Computed values

formula, functional, remark, electronic dielectric constant ε_el, ε(0)
amorphous 58.7In₂O₃·41.3HfO₂, r²SCAN+rVV10, a learned potential made the glass, 4.40, 17.8
"a-Si₄₆C₁₄N₁₃H₂₇ (at.%, 2.032 g/cc)", r²SCAN+rVV10, a learned potential made the glass, 5.97, 9.03
amorphous Sn49Ga40In11 oxide, r²SCAN+rVV10, a learned potential made the glass, 4.06, 13.8
amorphous Ti64Si36 oxide, r²SCAN+rVV10, a learned potential made the glass, 3.92, 13.7
a-Al₀.₇₃La₀.₂₇O₀.₆₄₄N₀.₅₇₁, r²SCAN+rVV10, a learned potential made the glass, 4.16, 16.0
a-Hf₀.₅Y₀.₃₃Zr₀.₁₇O₁.₂₈₉N₀.₃₆₄, r²SCAN+rVV10, a learned potential made the glass, 5.02, 23.4
a-Ge₄₅As₁₇Se₃₈, r²SCAN+rVV10, a learned potential made the glass, 12.8, 19.6
amorphous Ge45S55, r²SCAN+rVV10, a learned potential made the glass, 8.05, 15.4
a-B₇₄N₂₆ (2.911 g/cc), r²SCAN+rVV10, a learned potential made the glass, 14.7, 24.2
amorphous 47HfO₂·31SiO₂·22ZrO₂, r²SCAN+rVV10, a learned potential made the glass, 3.71, 13.9